First-principles data

When monoclinic Au<sub>4</sub>AgSb [C2/m] is calculated with r²SCAN, the cell volume is 226.3 Å³ and the number of atoms in the cell is 12.
We ran r²SCAN on CdHgZn2S4 [Fmm2] and found that its cell volume is 719.0 Å³ and its number of formula units Z is 4.